Calculated properties

crystal; space group; method; remark; result
B1 TiC; -; AM05; -; "volume of the unit cell 79.08 Å³; number of formula units Z 4"
thortveitite-type Mn2P2O7; C2/m; r2SCAN+D4; -; "volume of the unit cell 249.9 Å³; number of formula units Z 2"
Al8AsP7; P3m1; GGA-PBEsol; -; "volume of the unit cell 332.0 Å³; number of formula units Z 1"
CuAu-I ordered InGaAs2; P-4m2; r2SCAN+rVV10; -; "volume of the unit cell 100.9 Å³; number of atoms in the cell 4"
ZrI4; P-43m; DFT-LDA; -; "volume of the unit cell (Z = 1) 209.1 Å³; volume per atom 41.83 Å³"
PbSi6C5Ge2; R3m; GFN1-xTB (tight binding); -; "volume of the unit cell (hexagonal axes, Z = 3) 649.1 Å³; volume per atom 15.46 Å³"
Ni9InSb2; P-3m1; r²SCAN; -; "volume of the unit cell 150.4 Å³; number of formula units Z 1; volume per atom 12.53 Å³"
LaYO4; Cm; r2SCAN+D3(BJ); -; volume of the unit cell (12 atoms) 168.2 Å³
B2AsSb; P-4m2; revTPSS; -; "volume of the unit cell 63.19 Å³; number of atoms in the cell 4; volume per atom 15.80 Å³"
Au2CrO2; P-3m1; HISS; -; "volume of the unit cell 65.27 Å³; number of atoms in the cell 5"
ordered SrHgIn0.5Ga2.5; C2; GAM; -; "volume of the unit cell 515.2 Å³; number of atoms in the cell 20; volume per atom 25.76 Å³"
Tl3WO3F3; R3; r²SCAN; -; "volume of the unit cell (hexagonal axes) 554.1 Å³; number of formula units Z 3"
alpha-CoI2; P-3m1; r2SCAN+U; -; "volume of the unit cell 100.1 Å³; number of formula units Z 1"
Na6UMg2P; Pmmn; r²SCAN; -; volume of the unit cell (Z = 2) 658.6 Å³
Pb2Zn3S4Se; Imm2; LAK; -; volume of the unit cell (20 atoms) 529.0 Å³
wurtzite AlN; P63mc; PET-MAD-S 1.6 (machine-learned potential); -; "volume of the unit cell 41.62 Å³; number of atoms in the cell 4"
ScTiN2; R-3m; r²SCAN; -; "volume of the unit cell (hexagonal axes) 123.6 Å³; number of formula units Z 3"
KRbCd2Rh2Cl12; C2; r²SCAN; -; volume of the unit cell (36 atoms) 1036 Å³
SiSn; P63mc; DFT-LDA; -; "volume of the unit cell 427.4 Å³; number of formula units Z 8"
Ba2FeTaO6; Fm-3m; GGA-PBEsol; not the ground state; "volume of the unit cell 526.3 Å³; number of formula units Z 4; volume per atom 13.16 Å³"
MgMn3SeSTe2; Pm; GGA-PBEsol; not the ground state; volume of the unit cell (Z = 1) 214.6 Å³
CsCdIn3; I4mm; r2SCAN+rVV10; -; "volume of the unit cell 311.1 Å³; number of atoms in the cell 10; volume per atom 31.11 Å³"
CaMnTeO6; P312; r2SCAN+U; -; volume of the unit cell (9 atoms) 111.7 Å³
Ti4PdCu; P2/m; r²SCAN; -; volume of the unit cell (Z = 1) 94.20 Å³